Calculated properties

We ran DFT-PBEsol on MoPt (Pmma) and found that its volume of the conventional unit cell (4 atoms) is 59.50 Å³ and its volume per atom is 14.87 Å³.
We ran HISS on NaZr2AsTe2 (R-3m) and found that its conventional cell volume (hexagonal axes, 18 atoms) is 448.8 Å³ and its volume per atom is 24.93 Å³.
We ran DFT-r2SCAN on Sn12As2P7 (P3m1) and found that its cell volume V is 497.3 Å³ and its number of atoms in the cell is 21.
We ran rSCAN on vanadium(III) nitride (VN) (P4/nmm) and found that its volume of the conventional unit cell is 34.57 Å³ and its number of atoms in the cell is 4.
When GaLiMg2S4 (I-42m) is calculated with PBE0, the cell volume V is 342.2 Å³ and the number of atoms in the cell is 16.
When zinc telluride (ZnTe) (P6_422) is calculated with r²SCAN+rVV10, the cell volume V is 152.9 Å³ and the number of atoms in the cell is 6.
We ran DFT-HSE06 on LaZnGa (P63/mmc) and found that its unit cell volume is 142.1 Å³ and its number of atoms in the cell is 6.
We ran PET-OMat-S (machine-learned potential) on WNbGeSi3 (P4mm) and found that its unit cell volume (Z = 1) is 87.80 Å³.